## Lu3In3SiF22 (R-3)
r2SCAN, of the electrons alone, at long wavelengths results
optical refractive index: 1.424
refractive index anisotropy (Δn): 0.000